formula & symmetry & system & method & result \\
\hline
Ba2Nb2O7 & C2/m & - & HISS+SOC & calculated minimum direct energy gap 6.605 eV \\
In3GaNSb3 & R3m & - & DFT-PBEsol & V/N 28 Å³ per atom \\
Al3Ga5N4P4 & P1 & - & DFT (r2SCAN) & orientationally averaged effective hole mass (harmonic average) 0.455 m_0; enthalpy of mixing ΔH_mix from the Cm end members Ga2NP and Al2NP 18.80 meV atom⁻¹ \\
Tl2BaI4 & Cmmm & - & DFT (r2SCAN) & bandgap (r2SCAN, SOC not included) 2.37 eV \\
InGa3Al2Sb6 & P3m1 & - & DFT-PBEsol & formation energy from the elements -0.1 eV/atom \\
Cs3NaPu2O9 & P-3m1 & - & DFT (r2SCAN) & net magnetization 0.0 μ_B/atom \\
Cu2ZnO4 & R3m & - & hybrid DFT (HSE06) & calculated bandgap energy 0.5 eV \\
MgGa2SnAs4 & I-42m & (110) surface & r2SCAN+rVV10 & E_surf 0.8 J m⁻² \\